Computed values

Q: What does r²SCAN give for Rh3CuZn4 (space group I4/mmm)?
A: The ΔE for loss of Zn as a solid is 0.62 eV per Zn atom and the first-step mass loss due to Zn release is 4.1 %.